Computed values

Q: What does r²SCAN+U shifted to the HSE06 gap give for Zn<sub>2</sub>CoTa<sub>2</sub>O<sub>8</sub> (space group C2/c)?
A: The n (λ = 589 nm, E at 25° to a) is 2.12, the refractive index at 589 nm for light polarized along b is 2.13 and the refractive index at 589 nm at 25° to the c axis is 2.15.

Task: estimate the r²SCAN+U shifted to the HSE06 gap result for FeTaMoO<sub>6</sub> (space group P4<sub>2</sub>nm).
Answer: n(E ⊥ c) at 589 nm 2.82 and real part of the refractive index for E ∥ c at 589 nm 2.67

Q: What does r²SCAN+rVV10 shifted to the HSE06 gap give for zirconium(IV) bromide (space group C2/c)?
A: The 589 nm index of refraction with vibration direction nearly normal to (001) is 2.11, the refractive index at 589 nm for light polarized along b is 2.14 and the n (λ = 589 nm, E at 6° to a) is 2.24.

Q: What does r²SCAN+U+rVV10 shifted to the HSE06 gap give for NaTlWCl<sub>6</sub> (space group P-31c)?
A: The n(E ⊥ c) at 589 nm is 2.01 and the real part of the refractive index for E ∥ c at 589 nm is 2.06.

Task: estimate the r²SCAN+rVV10 shifted to the HSE06 gap result for KAgTeCl<sub>6</sub> (space group P312).
Answer: n(E ⊥ c) at 589 nm 2.06 and real part of the refractive index for E ∥ c at 589 nm 1.99

Q: What does r²SCAN shifted to the HSE06 gap give for Li<sub>4</sub>NBr (space group R-3m)?
A: The n(E ⊥ c) at 589 nm is 2.03 and the real part of the refractive index for E ∥ c at 589 nm is 2.10.

Task: estimate the r²SCAN shifted to the HSE06 gap result for BaMn<sub>2</sub>PN (space group Cmcm).
Answer: refractive index along the a axis at 589 nm 3.85, refractive index at 589 nm for light polarized along b 3.35 and real part of the refractive index for E ∥ c at 589 nm 3.61

Q: What does r²SCAN+rVV10 shifted to the HSE06 gap give for K<sub>2</sub>SrCdSb<sub>2</sub> (space group Pmc2<sub>1</sub>)?
A: The refractive index along the a axis at 589 nm is 4.01, the refractive index at 589 nm for light polarized along b is 3.58 and the real part of the refractive index for E ∥ c at 589 nm is 3.75.

Q: What does r²SCAN+rVV10 shifted to the HSE06 gap give for CeMgI<sub>6</sub> (space group P-31m)?
A: The n(E ⊥ c) at 589 nm is 2.66 and the real part of the refractive index for E ∥ c at 589 nm is 2.38.

Task: estimate the r²SCAN+rVV10 shifted to the HSE06 gap result for C<sub>8</sub>H<sub>20</sub>Cl<sub>3</sub>NPd (space group Immm).
Answer: refractive index along the a axis at 589 nm 1.72, refractive index at 589 nm for light polarized along b 1.75 and real part of the refractive index for E ∥ c at 589 nm 1.57

Task: estimate the r²SCAN+rVV10 shifted to the HSE06 gap result for FrAmBr<sub>6</sub> (space group R-3m).
Answer: n(E ⊥ c) at 589 nm 2.04 and real part of the refractive index for E ∥ c at 589 nm 2.21

Task: estimate the r²SCAN+rVV10 shifted to the HSE06 gap result for RbBaNbS<sub>4</sub> (space group P2<sub>1</sub>/m).
Answer: 589 nm index of refraction with vibration direction nearly normal to (001) 2.26, refractive index at 589 nm for light polarized along b 2.33 and n (λ = 589 nm, E at 3° to a) 2.36

Q: What does r²SCAN+rVV10 shifted to the HSE06 gap give for Rb<sub>2</sub>SnSeS<sub>2</sub> (space group C2/m)?
A: The refractive index at 589 nm for light polarized along b is 2.01, the n (λ = 589 nm, E at 49° to a) is 2.11 and the refractive index at 589 nm at 13° to the c axis is 2.21.

Task: estimate the r²SCAN+rVV10 shifted to the HSE06 gap result for MnZrSe<sub>3</sub> (space group P2<sub>1</sub>/m).
Answer: n (λ = 589 nm, E at 34° to a) 3.22, refractive index at 589 nm for light polarized along b 4.42 and refractive index at 589 nm at 45° to the c axis 4.64

Q: What does r²SCAN shifted to the HSE06 gap give for GdP<sub>5</sub> (space group P2<sub>1</sub>/m)?
A: The real part of the refractive index for E ∥ c at 589 nm is 3.51, the refractive index at 589 nm for light polarized along b is 3.80 and the refractive index at 589 nm normal to the bc plane is 3.90.

Task: estimate the r²SCAN+U+rVV10 shifted to the HSE06 gap result for CrI<sub>2</sub>·2H<sub>2</sub>O (space group C2/m).
Answer: refractive index at 589 nm for light polarized along b 1.84, refractive index at 589 nm at 17° to the c axis 2.03 and n (λ = 589 nm, E at 23° to a) 2.06

Task: estimate the r²SCAN shifted to the HSE06 gap result for Ca<sub>2</sub>GaIrO<sub>6</sub> (space group P2<sub>1</sub>/c).
Answer: refractive index at 589 nm at 26° to the c axis 0.93, n (λ = 589 nm, E at 62° to a) 1.72 and refractive index at 589 nm for light polarized along b 2.16

Task: estimate the r²SCAN+rVV10 shifted to the HSE06 gap result for C<sub>24</sub>H<sub>26</sub>N<sub>4</sub>O<sub>6</sub>S<sub>2</sub> (space group P-1).
Answer: refractive index at 589 nm at 44° to the c axis 1.57, n (λ = 589 nm, E at 24° to a) 1.93 and refractive index n at 24° from [010] (λ = 589 nm) 2.56

Task: estimate the r²SCAN shifted to the HSE06 gap result for AsSO<sub>5</sub> (space group P-1).
Answer: n (λ = 589 nm, E at 36° to a) 1.90, refractive index n at 15° from [010] (λ = 589 nm) 1.96 and refractive index at 589 nm at 13° to the c axis 2.26

Task: estimate the r²SCAN+rVV10 shifted to the HSE06 gap result for C<sub>12</sub>H<sub>11</sub>N<sub>3</sub>O<sub>3</sub> (space group P-1).
Answer: refractive index at 589 nm at 41° to the c axis 1.52, n (λ = 589 nm, E at 34° to a) 1.96 and refractive index n at 47° from [010] (λ = 589 nm) 2.44

Q: What does r²SCAN shifted to the HSE06 gap give for Ba<sub>2</sub>V<sub>4</sub>Te<sub>3</sub>O<sub>18</sub> (space group C2/c)?
A: The 589 nm index of refraction with vibration direction nearly normal to (001) is 2.07, the refractive index at 589 nm for light polarized along b is 2.09 and the n (λ = 589 nm, E at 8° to a) is 2.19.

Task: estimate the r²SCAN+rVV10 shifted to the HSE06 gap result for C<sub>16</sub>H<sub>10</sub>ClNO<sub>2</sub> (space group P-1).
Answer: n (λ = 589 nm, E at 23° to a) 1.60, refractive index at 589 nm at 51° to the c axis 2.10 and refractive index at 589 nm at 41° to the c axis 2.18

Task: estimate the r²SCAN shifted to the HSE06 gap result for RbYHgO<sub>3</sub> (space group P2<sub>1</sub>/m).
Answer: refractive index along the a axis at 589 nm 1.84, refractive index at 589 nm for light polarized along b 1.88 and n(589 nm, E ⊥ ab) 2.14

Task: estimate the r²SCAN+U shifted to the HSE06 gap result for V<sub>4</sub>O<sub>5</sub>F<sub>7</sub> (space group P2<sub>1</sub>).
Answer: n (λ = 589 nm, E at 42° to a) 1.99, refractive index at 589 nm for light polarized along b 2.02 and refractive index at 589 nm at 24° to the c axis 2.31